compound & functional & result \\
\hline
In0.3125Al0.6875N/In0.0625Ga0.9375N on GaN(10−10) & HSE06 + SOC & calculated band gap E$_{g}$ of In$_{0.3125}$Al$_{0.6875}$N 3.025 eV; calculated band gap E$_{g}$ of In$_{0.0625}$Ga$_{0.9375}$N 2.991 eV \\
Al$_{0.75}$In$_{0.25}$N/Ga$_{0.75}$Al$_{0.25}$N, coherently strained to (10$\bar{1}$0)-oriented GaN & HSE06 + SOC & calculated band gap E$_{g}$ of Al0.75In0.25N 3.597 eV; calculated band gap E$_{g}$ of Ga0.75Al0.25N 3.620 eV \\